Computed values

Within DFT-r2SCAN, Ti3MoCu2 (P4/mmm, #123) is found to have a mean atomic volume of 15 Å³ per atom.
Within DFT-PBEsol, CaLa2Hg3 (P4/mmm) is found to have a mean atomic volume of 28 Å³ per atom.
V2AuGa (P4/mmm) was studied in DFT-r2SCAN, where its mean atomic volume equals 15 Å³ per atom.
Mg2IrPd (P4/mmm) was studied in DFT-r2SCAN, where its mean atomic volume equals 15 Å³ per atom.
V6CoPt (Pm-3, #200) was studied in DFT-r2SCAN, where its mean atomic volume equals 13 Å³ per atom.
Within vdW-DF-cx, Ag2ZnGeS4 (I-42m, #121) is found to have a mean atomic volume of 22 Å³ per atom.
Mg2IrCu3 (R-3m) was studied in HISS, where its mean atomic volume equals 15 Å³ per atom.
Within rigid-ion Morse (force field), LiFeSn2O6 (R3, #146) (remark: not the ground state) is found to have a mean atomic volume of 11 Å³ per atom.
Within DFT-r2SCAN, MnPd5Sn (P4/mmm, #123) is found to have a mean atomic volume of 17 Å³ per atom.
Sr3As4S9 (Pna21) was studied in DFT-r2SCAN, where its mean atomic volume equals 25 Å³ per atom.
Within HSE03, Ni5GaP (P4/mmm, #123) is found to have a mean atomic volume of 11 Å³ per atom.
YPd2Ge2 (I4/mmm) was studied in optB88-vdW, where its mean atomic volume equals 19 Å³ per atom.
Sc2Zr6AsP3 (Amm2) was studied in PET-OMAD-S (machine-learned potential), where its mean atomic volume equals 18 Å³ per atom.
Y6Sb3TeSe2 (C2/m, #12) was studied in r2SCAN+rVV10, where its mean atomic volume equals 27 Å³ per atom.
PdInSn (Cmmm, #65) was studied in r2SCAN+SOC, where its mean atomic volume equals 22 Å³ per atom.
CsMnFeCl6 (P312, #149) was studied in DFT-r2SCAN (remark: not the ground state), where its mean atomic volume equals 31 Å³ per atom.
Within DFT-r2SCAN, Y2HfSi (C2/m, #12) is found to have a mean atomic volume of 25 Å³ per atom.
TaVSb4 (Cm, #8) was studied in DFT-r2SCAN, where its mean atomic volume equals 22 Å³ per atom.
LiMgFeO3 (Imm2, #44) (ε_[001] = +1.5%, uniaxial) was studied in DFT-PBEsol (remark: doubtful: it relaxed to a cell whose proportions differ from the given one's by over 8%), where its mean atomic volume equals 9 Å³ per atom.
Ti5Te6 (P-31c) (no spin) was studied in r2SCAN+rVV10, where its mean atomic volume equals 23 Å³ per atom.
CoMn (Pm-3m) was studied in HSE12 (remark: doubtful), where its mean atomic volume equals 15 Å³ per atom.
Within r2SCAN+rVV10, ZnSiAsP (Cc, #9) is found to have a mean atomic volume of 20 Å³ per atom.
Within DFT-r2SCAN, RaIrF6 (R-3m, #166) is found to have a mean atomic volume of 16 Å³ per atom.
Within r2SCAN+U, ZnMnSiO4 (Cmcm) is found to have a mean atomic volume of 11 Å³ per atom.